hexagonal GaCuIr [P-6m2] by DFT (r2SCAN) → plasma frequency 6.04 eV, RMS Fermi velocity 7.76 ×10⁵ m/s, interconnect figure of merit ρλ 10.8 ×10⁻¹⁶ Ω m², lowest free-carrier plasma energy 5.25 eV, ħω_p (max) 6.40 eV, ρ × λ (best axis) 10.3 ×10⁻¹⁶ Ω m²